r2SCAN predicts that PdAuSn8 [C222] has a magnetic moment of 0.00 μB/formula unit.